Zr2Ti2PbSb in I4mm by PBEsol+DMFT → coefficient of the T-linear term in the electronic heat capacity 15.330 mJ/(mol K²)
Co5Pt4 in I4/mmm, No. 139 by PBEsol+DMFT → coefficient of the T-linear term in the electronic heat capacity 188.01 mJ/(mol K²)
Ta4RhPt3 in C2/m, No. 12 by r²SCAN → energy above the hull (EAH) 0.0 meV/atom, cohesive energy per atom 7.45 eV per atom, total density of states (TDOS) at E_F 0.56 per eV per atom, band-structure Sommerfeld coefficient γ_band 10.64 mJ/(mol K²), ρ 18.34 g/cm3, heat of formation with spin-orbit effects included -0.663 eV per atom
La3Zn9Ga2 in Immm, No. 71 by r²SCAN → energy above the hull (EAH) 87 meV/atom, cohesive energy per atom 2.57 eV per atom, total density of states (TDOS) at E_F 0.54 per eV per atom, band-structure Sommerfeld coefficient γ_band 17.6 mJ/(mol K²), ρ 6.92 g/cm3
Li4TaN3 in Ibca, No. 73 by r²SCAN → entropy of lattice vibrations at 50 K 4.8 J/(mol K), entropy of lattice vibrations at 100 K 20.8 J/(mol K), entropy of lattice vibrations at 200 K 68.8 J/(mol K), entropy of lattice vibrations at 298 K 117.6 J/(mol K), entropy of lattice vibrations at 600 K 232.0 J/(mol K), entropy of lattice vibrations at 1000 K 328.0 J/(mol K)
Ba4IrRh3Sb4F4 in I-42m, No. 121 by PBEsol+DMFT → coefficient of the T-linear term in the electronic heat capacity 18.37 mJ/(mol K²)
Sr2FePdO6 in R-3, No. 148 by r²SCAN+U → entropy of lattice vibrations at 50 K 16 J/(mol K), entropy of lattice vibrations at 100 K 63 J/(mol K), entropy of lattice vibrations at 200 K 159 J/(mol K), entropy of lattice vibrations at 298 K 236 J/(mol K), entropy of lattice vibrations at 600 K 394 J/(mol K), entropy of lattice vibrations at 1000 K 517 J/(mol K)
Hf2MnCo5B2 in P4/mbm, No. 127 by r²SCAN → energy above the hull (EAH) 0.0 meV/atom, cohesive energy per atom 5.67 eV per atom, total density of states (TDOS) at E_F 0.27 per eV per atom, band-structure Sommerfeld coefficient γ_band 6.4 mJ/(mol K²), ρ 10.66 g/cm3, heat of formation with spin-orbit effects included -0.480 eV per atom